## MoSe3 (space group #74)
HSE06 results
remark: without LO-TO splitting
top zone-centre optical mode: 284 1/cm

## K2Na2HfTe4 (space group C222)
r2SCAN results
remark: without LO-TO splitting
top zone-centre optical mode: 225 1/cm

## C3H5AuFN (space group #11)
r²SCAN+D3(BJ) results
remark: without LO-TO splitting
top zone-centre optical mode: 3156 1/cm

## Cr2Hf2C3 (space group #160)
PET-OMat-S (machine-learned potential) results
remark: without LO-TO splitting
top zone-centre optical mode: 655 1/cm